Calculations on Cs2I3BrF2 [I4mm] with PBEsol yield a unit cell volume of 584.6 Å³ and a number of formula units Z of 2.

With r²SCAN+rVV10, we obtain for NH4NaS [R-3m, #166] a unit cell volume (hexagonal axes) of 515.8 Å³ and a number of atoms in the cell of 42.

With r²SCAN+rVV10, we obtain for NiGaP [F-43m, #216] a volume of the conventional unit cell (Z = 4) of 165.5 Å³ and a volume per atom of 13.79 Å³.

Calculations on CsBiF4 [C2, #5] with r2SCAN yield a volume of the unit cell of 244.5 Å³ and a number of atoms in the cell of 12.

With r2SCAN, we obtain for Ag2MgFe2S5 [Cm, #8] a unit-cell volume (40 atoms) of 852.4 Å³ and a volume per atom of 21.31 Å³.

Calculations on Rb2NiSe3 [P21/m, #11] with r2SCAN yield a cell volume V (12 atoms) of 359.3 Å³.

With PBEsol, we obtain for Fe2Co3Pt7Cu2 [P4mm, #99] a unit cell volume (Z = 1) of 184.3 Å³.

Calculations on LiCuSc2Se4 [I-42m, #121] with PBEsol yield a unit cell volume (Z = 2) of 391.7 Å³ and a volume per atom of 24.48 Å³.

With r2SCAN, we obtain for half-Heusler MgCuSb [F-43m] a unit cell volume of 236.2 Å³ and a number of atoms in the cell of 12.

Calculations on C10H14Cl6S2Sb2 [P21/c, #14] with r²SCAN+rVV10 yield a unit-cell volume (68 atoms) of 954.0 Å³.

With r2SCAN, we obtain for CsAgS3 [C2/c, #15] a cell volume of 572.1 Å³ and a number of formula units Z of 4.

With Stillinger-Weber (force field), we obtain for Cd2ZnSe3 [P3m1, #156] a unit cell volume of 155.4 Å³ and a number of atoms in the cell of 6.